Simulation summary

We ran r²SCAN + SOC on n-type carriers in monoclinic Cd$_2$HgSe$_3$ in Cc (remark: The undoped crystal's own electrons and holes change the coefficient by 10 μV/K or more up to 10¹⁸ per cm³ at 900 K, and the second set's often at heavier doping and lower temperature too. Those values hang on the gap, and on giving electrons and holes the same relaxation time. r2SCAN usually makes a gap too narrow. HSE06 gives these bands a gap of 0.81 eV) and found that its Seebeck coefficient at 900 K (doping 1e+18 per cm³) is -184 μV/K and its Seebeck coefficient at 900 K (doping 1e+19 per cm³) is -132 μV/K.

We ran r²SCAN+rVV10 on monoclinic MnSe$_4$Te in P2/m and found that its volume is 24 Å³/atom.

When trigonal Bi$_2$Li$_3$Sm in P$\bar{3}$m1 is calculated with r²SCAN + SOC (remark: The undoped crystal's own electrons and holes change the coefficient by 10 μV/K or more up to 10²⁰ per cm³ at 300 K, up to 10²⁰ at 600 K and up to 10²⁰ at 900 K, and the second set's often at heavier doping and lower temperature too. Those values, of which some even have their sign reversed, hang on the overlap, and on giving electrons and holes the same relaxation time. r2SCAN can close a real gap. In the DFT code and without spin-orbit coupling, HSE06 gives these bands no gap), the undoped conductivity over relaxation time (300 K) is 36 ×10¹⁸ per Ω m s, the undoped conductivity over relaxation time (600 K) is 39 ×10¹⁸ per Ω m s and the undoped conductivity over relaxation time (900 K) is 43 ×10¹⁸ per Ω m s.

When cubic Cu$_4$ZnZr in F$\bar{4}$3m is calculated with r2SCAN, the shear modulus is 65.2 GPa, the Young's modulus is 171 GPa, the Poisson ratio is 0.31, the density is 8.39 g/cm³, the hydrostatic bulk modulus is 148 GPa and the universal anisotropy index is 0.33.

When GdNiSb in F-43m is calculated with r2SCAN, the mean Bader basin volume (Gd) is 17.7 Å³, the mean Bader basin volume (Ni) is 16.6 Å³ and the mean Bader basin volume (Sb) is 30.5 Å³.

When orthorhombic Ca$_2$IrN$_2$Rh in Pmmm (on the lattice of Sr2IrRhN2) is calculated with PET-OMat-S (machine-learned potential), the lowest optical phonon at the zone centre (negative if imaginary) is 51.68 cm⁻¹.

When interstitial H adjacent to an Y dopant on a Ca site in cubic CaF$_2$ in Fm$\bar{3}$m is calculated with PBE0 (remark: Y_Ca–H_i(+2) is lower with its parts further apart), the binding energy (positive if they attract) (Y_Ca(+1) + H_i(+1) → Y_Ca–H_i(+2)) is -0.60 eV.

When amorphous Si74N26 at 2.586 g/cm³ is calculated with r²SCAN+rVV10 (remark: a learned potential made the glass; this method failed its lab check; its conductivities tend to be low), the Allen-Feldman thermal conductivity (100 K) is 0.430 W/(m K), the Allen-Feldman thermal conductivity (150 K) is 0.604 W/(m K), the Allen-Feldman thermal conductivity (200 K) is 0.713 W/(m K), the Allen-Feldman thermal conductivity (250 K) is 0.783 W/(m K), the Allen-Feldman thermal conductivity (400 K) is 0.881 W/(m K) and the Allen-Feldman thermal conductivity (500 K) is 0.909 W/(m K).

When La2InBi5 in Cmmm is calculated with r²SCAN+rVV10, the electrons per atom (filled shells, Bi 6s) is 1.8, the band centre from the Fermi level (filled shells, Bi 6s) is -10.94 eV, the electrons per atom (filled shells, Bi 6p) is 3.2 and the band centre from the Fermi level (filled shells, Bi 6p) is -2.68 eV.

We ran PBEsol on KZnP in P63/mmc (on the lattice of RbZnP) and found that its lowest optical phonon at the zone centre (negative if imaginary) is 46.37 cm⁻¹.

We ran PBEsol on Co4HfNbSi4 in Cmmm and found that its volume is 13 Å³/atom.

When monoclinic Ag$_5$F in Cm is calculated with r2SCAN, the sunlight absorbed by an opaque piece is 32 %, the daylight through a 10 nm film is 58 %, the width of hyperbolic range is 0.00 eV and the mean interband ε2 from 800 to 2500 nm is 22.

We ran r²SCAN shifted to the HSE06 gap on Na₂CeF₆ in P321, trigonal and found that its onset of direct absorption at 1 per μm is 4.50 eV, its calculated onset above band gap is 0.05 eV, its onset of direct absorption at 10 per μm is 4.56 eV, its direct absorption at 589 nm is 0.00 per μm and its efficiency of an ideal solar cell 0.5 μm thick by direct absorption is 0.0 %.

We ran PBEsol on rhombohedral As$_3$Ga$_7$P$_3$Sb in R3m (-1.2% uniaxial strain along [0001]) and found that its energy relative to the unstrained cell is 1.337 meV/atom and its uniaxial stress, positive in tension is -1.593 GPa.

When triclinic BrCl$_7$In$_2$O$_2$Ta$_2$ in P1 is calculated with r²SCAN+rVV10, the calculated band gap is 1.5 eV.

We ran HSE06 on orthorhombic AlCuNi in Imma (remark: doubtful: it includes the strain energy of another functional's geometry) and found that its energy of formation is -0.1 eV/atom.